At the HSE06 hybrid DFT level, Na3Tl3PdO8 (space group No. 166) shows a theoretical band gap of 2.3 eV.

According to r²SCAN+D4+SOC, potassium hexafluoroarsenate (space group No. 12) has a theoretical band gap of 6.7 eV.

According to HSE06 hybrid DFT, Cs4K2Ti2O7 (space group No. 14) has a theoretical band gap of 5.0 eV.

According to rev-vdW-DF2, La4Ge2Cl3 (space group No. 164) has a theoretical band gap of 0.0 eV.